formula	symmetry	system	theory	remark	result
ordered Ga0.75Al0.25Sb	P-43m, #215	vacant Al site	r2SCAN+rVV10 with HSE06 band edges	further charges may be stable	zero-phonon transition energy for electron capture by the q = -2 defect 0.57 eV; lattice reorganization energy λ (e⁻ capture, initial q = -2) 0.16 eV; ⟨ħω⟩ (e⁻ capture, initial q = -2) 15 meV; Huang–Rhys factor (lower bound) for electron capture in the -2 charge state 11.0; classical barrier for nonradiative electron capture in the -2 charge state 0.25 eV; PL band maximum ħω_max for radiative capture of a CBM electron in charge state -2 0.41 eV
BiTlTe2	R-3m, #166	Bi self-interstitial	r2SCAN+rVV10 with HSE06 band edges	further charges may be stable	zero-phonon transition energy for electron capture by the q = +3 defect 0.36 eV; lattice reorganization energy λ (e⁻ capture, initial q = +3) 0.40 eV; ⟨ħω⟩ (e⁻ capture, initial q = +3) 6 meV; Huang–Rhys factor (lower bound) for electron capture in the +3 charge state 71.2; classical barrier for nonradiative electron capture in the +3 charge state 0.00 eV
SrGa2Si2O8	C2/c	Li on Sr's site	r2SCAN with HSE06 band edges	further charges may be stable	zero-phonon transition energy for electron capture by the q = 0 defect 4.03 eV; lattice reorganization energy λ (e⁻ capture, initial q = 0) 1.58 eV; ⟨ħω⟩ (e⁻ capture, initial q = 0) 70 meV; classical barrier for nonradiative electron capture in the 0 charge state 0.94 eV; PL band maximum ħω_max for radiative capture of a CBM electron in charge state 0 2.45 eV; free-to-bound emission linewidth at 300 K (electron capture in charge state 0) 0.84 eV
PbFCl-type NdOCl	-	F dopant on an O site	r2SCAN with HSE06 band edges	-	E_ZPL (hole capture, initial charge 0) 5.62 eV; dFC (hole capture, initial charge state 0) 0.76 eV; mean phonon energy Eph for capture of a hole by the 0 charge state 35 meV; lower-bound Huang-Rhys factor for capture of a hole by the defect with charge 0 21.9; crossing-point barrier for nonradiative multiphonon hole capture by the center in charge state 0 7.70 eV; photoluminescence peak energy for radiative recombination of a valence-band hole with the defect in charge state 0 4.85 eV
In2O5P	P-1, #2	vacant O site, Wyckoff position 2i (0.26, 0.99, 0.04)	r2SCAN with HSE06 band edges	further charges may be stable	E_ZPL (hole capture, initial charge 0) 1.75 eV; dFC (hole capture, initial charge state 0) 1.16 eV; mean phonon energy Eph for capture of a hole by the 0 charge state 36 meV; lower-bound Huang-Rhys factor for capture of a hole by the defect with charge 0 32.2; crossing-point barrier for nonradiative multiphonon hole capture by the center in charge state 0 0.08 eV
K4GeSe4	P-43n, #218	vacant K site, atomic position 8e: 0.15, 0.15, 0.15	r2SCAN+rVV10 with HSE06 band edges	further charges may be stable	zero-phonon transition energy for electron capture by the q = 0 defect 2.05 eV; lattice reorganization energy λ (e⁻ capture, initial q = 0) 0.75 eV; ⟨ħω⟩ (e⁻ capture, initial q = 0) 20 meV; Huang–Rhys factor (lower bound) for electron capture in the 0 charge state 37.8; classical barrier for nonradiative electron capture in the 0 charge state 0.57 eV; PL band maximum ħω_max for radiative capture of a CBM electron in charge state 0 1.30 eV
MoY6O12	R-3, #148	Y self-interstitial	HSE06	further charges may be stable	E_ZPL (hole capture, initial charge +2) 2.44 eV; dFC (hole capture, initial charge state +2) 0.99 eV; mean phonon energy Eph for capture of a hole by the +2 charge state 75 meV; lower-bound Huang-Rhys factor for capture of a hole by the defect with charge +2 13.2; crossing-point barrier for nonradiative multiphonon hole capture by the center in charge state +2 0.53 eV; photoluminescence peak energy for radiative recombination of a valence-band hole with the defect in charge state +2 1.45 eV
Rb2(OH)Br	P21/m	interstitial H	r2SCAN+rVV10 with HSE06 band edges	-	E_ZPL (hole capture, initial charge 0) 3.49 eV; dFC (hole capture, initial charge state 0) 3.09 eV; mean phonon energy Eph for capture of a hole by the 0 charge state 157 meV; crossing-point barrier for nonradiative multiphonon hole capture by the center in charge state 0 0.01 eV
ordered Zr0.75Ti0.25O2	I-42m, #121	O self-interstitial	r2SCAN with HSE06 band edges	further charges may be stable	E_ZPL (hole capture, initial charge -1) 2.61 eV; dFC (hole capture, initial charge state -1) 2.01 eV; mean phonon energy Eph for capture of a hole by the -1 charge state 31 meV; lower-bound Huang-Rhys factor for capture of a hole by the defect with charge -1 64.1; crossing-point barrier for nonradiative multiphonon hole capture by the center in charge state -1 0.04 eV
Nd4Na5Si4O16F	I-4, #82	Al dopant on a Si site	r2SCAN with HSE06 band edges	-	zero-phonon transition energy for electron capture by the q = 0 defect 5.00 eV; lattice reorganization energy λ (e⁻ capture, initial q = 0) 1.13 eV; ⟨ħω⟩ (e⁻ capture, initial q = 0) 58 meV; Huang–Rhys factor (lower bound) for electron capture in the 0 charge state 19.5; classical barrier for nonradiative electron capture in the 0 charge state 3.31 eV; PL band maximum ħω_max for radiative capture of a CBM electron in charge state 0 3.87 eV
Ba7ZrB6O18	R-3, #148	Ho dopant on a Ba site, at (0, 0, 0), Wyckoff 3a	r2SCAN with HSE06 band edges	further charges may be stable	E_ZPL (hole capture, initial charge 0) 4.47 eV; dFC (hole capture, initial charge state 0) 1.25 eV; mean phonon energy Eph for capture of a hole by the 0 charge state 80 meV; lower-bound Huang-Rhys factor for capture of a hole by the defect with charge 0 15.7; crossing-point barrier for nonradiative multiphonon hole capture by the center in charge state 0 2.09 eV; photoluminescence peak energy for radiative recombination of a valence-band hole with the defect in charge state 0 3.23 eV
TiFeIrAl	F-43m	C on Al's site	r2SCAN with HSE06 band edges	-	zero-phonon transition energy for electron capture by the q = +1 defect 1.30 eV; lattice reorganization energy λ (e⁻ capture, initial q = +1) 0.16 eV; ⟨ħω⟩ (e⁻ capture, initial q = +1) 23 meV; classical barrier for nonradiative electron capture in the +1 charge state 2.02 eV; PL band maximum ħω_max for radiative capture of a CBM electron in charge state +1 1.14 eV; free-to-bound emission linewidth at 300 K (electron capture in charge state +1) 0.22 eV
tellurite (TeO2)	-	Cu at an interstitial site	r2SCAN+rVV10 with HSE06 band edges	further charges may be stable	zero-phonon transition energy for electron capture by the q = +2 defect 1.97 eV; lattice reorganization energy λ (e⁻ capture, initial q = +2) 1.09 eV; ⟨ħω⟩ (e⁻ capture, initial q = +2) 41 meV; PL band maximum ħω_max for radiative capture of a CBM electron in charge state +2 0.87 eV; free-to-bound emission linewidth at 300 K (electron capture in charge state +2) 0.61 eV
AuAlTe2	P42/m	Al on Te's site	r2SCAN+rVV10 with HSE06 band edges	further charges may be stable; From another starting structure this defect rearranged the whole cell, so a lower form exists, its energies are upper limits, and its levels may be wrong	E_ZPL (hole capture, initial charge 0) 1.33 eV
tetragonal TiMg2O4	-	Nb dopant on a Ti site	r2SCAN with HSE06 band edges	-	E_ZPL (hole capture, initial charge 0) 4.26 eV; dFC (hole capture, initial charge state 0) 1.04 eV; mean phonon energy Eph for capture of a hole by the 0 charge state 74 meV; lower-bound Huang-Rhys factor for capture of a hole by the defect with charge 0 14.0; crossing-point barrier for nonradiative multiphonon hole capture by the center in charge state 0 2.50 eV; photoluminescence peak energy for radiative recombination of a valence-band hole with the defect in charge state 0 3.22 eV
Ca2(C2O4)Cl2·2H2O	C2/m	H vacancy	r2SCAN with HSE06 band edges	-	zero-phonon transition energy for electron capture by the q = 0 defect 3.37 eV; lattice reorganization energy λ (e⁻ capture, initial q = 0) 1.51 eV; ⟨ħω⟩ (e⁻ capture, initial q = 0) 84 meV; Huang–Rhys factor (lower bound) for electron capture in the 0 charge state 18.0; classical barrier for nonradiative electron capture in the 0 charge state 0.57 eV; PL band maximum ħω_max for radiative capture of a CBM electron in charge state 0 1.86 eV